crystal, space group, system, method, κL [W m-1 K-1], κ_lat without phonon-isotope scattering [W m-1 K-1], κL at 100 nm grain size [W m-1 K-1], thermal diffusivity due to phonons [mm²/s], constant-volume volumetric heat capacity ρc_v [MJ/(m³ K)], specific-heat-weighted anharmonic phonon linewidth in percent of frequency, measured
CuFeS₂, I4̄2d, absolute temperature 300 K, r2SCAN, 12, 12, 4.2, 5.6, 2.07, 3.0, "thermal conductivity 8.42 W/(m K) (298 K, lattice part)"